First-principles data

Compound  Symmetry  Method  Edge ratio ν<sub>high</sub>/ν<sub>low</sub> of the lowest-frequency vibrational band gap calculated with PBEsol (1 if no gap opens)  ZPE (PBEsol) [meV/atom]  Phonon entropy at 298 K calculated with the PBEsol functional [J/(mol K)]  Vibrational heat capacity at 298 K from PBEsol harmonic phonon calculations [J/(mol K)]
Ac<sub>3</sub>NS<sub>3</sub>  R3c  PBEsol, harmonic  1.06  33.8  243.6  160.3